Simulation summary

NiGe in Pmmn, on the lattice of NiSi | HSE | DOS near EF (about ±0.2 eV): 0.197 states/eV per atom | Fermi-surface average of vF: 8.356 10⁵ m/s